DFT results

formula & space group & functional & remark & result \\
\hline
Ag$_2$CoSiTe$_4$ & I$\bar{4}$ & r2SCAN meta-GGA & not the ground state & unit-cell volume 466.7 Å³; number of formula units Z 2 \\
BeCdSe$_2$ & Cm & PET-OMAD-S+D3(BJ) (machine-learned potential) & - & cell volume 337.5 Å³; number of atoms in the cell 16 \\